DFT results

Calculations on Hf2N3Y in P-3m1 with r²SCAN+D3(BJ)-ATM yield a conventional cell volume of 74.10 Å³ and a number of formula units Z of 1.
Calculations on CN2NbTa2 in Pm with AM05 yield a conventional cell volume (Z = 1) of 69.12 Å³.
With HISS, we obtain for PSeZr in Immm a conventional cell volume (12 atoms) of 228.6 Å³ and a volume per atom of 19.05 Å³.
With r²SCAN+U, we obtain for cupric molybdate (CuMoO4) in C2/c a conventional cell volume (Z = 16) of 1530 Å³.
Calculations on B4UW in Cmmm with DFT (r2SCAN) (remark: doubtful) yield a conventional cell volume of 254.1 Å³ and a number of formula units Z of 4.
Calculations on CdLu2S4 thiospinel with CHGNet 0.3.0 (machine-learned potential) yield a conventional cell volume (56 atoms) of 1376 Å³.
With r²SCAN+rVV10, we obtain for BC3FeMn3 in Pm a conventional cell volume (Z = 1) of 69.25 Å³.
With PBE+D3(BJ), we obtain for MoReSe4 in P21/m a conventional cell volume of 240.6 Å³ and a number of formula units Z of 2.
With r²SCANh, we obtain for CdGe2OS6Sr2 in P-421m a conventional cell volume of 580.8 Å³ and a number of formula units Z of 2.
With MACE-MPA-0 (machine-learned potential), we obtain for Cu2HoSi2 in I4/mmm a conventional cell volume (Z = 2) of 157.9 Å³ and a volume per atom of 15.79 Å³.
With DFT (r2SCAN), we obtain for B3Ca4HoO10 in Cm a conventional cell volume (36 atoms) of 442.8 Å³ and a volume per atom of 12.30 Å³.
With DFT (r2SCAN), we obtain for MnNi6Zn in P4/mmm a conventional cell volume (8 atoms) of 88.48 Å³.
Calculations on Au2Co2Mo in P-3m1 with EAM (force field) yield a conventional cell volume (5 atoms) of 73.40 Å³.
Calculations on K3La2O12Ta3 in P1 with DFT (r2SCAN) yield a conventional cell volume of 292.2 Å³ and a number of formula units Z of 1.
With EAM (force field), we obtain for Mo5W3 in Im-3m a conventional cell volume of 253.3 Å³, a number of atoms in the cell of 16 and a volume per atom of 15.83 Å³.
Calculations on ScHf2N3 in P63/mmc with DFT (r2SCAN) yield a conventional cell volume (12 atoms) of 140.0 Å³ and a volume per atom of 11.67 Å³.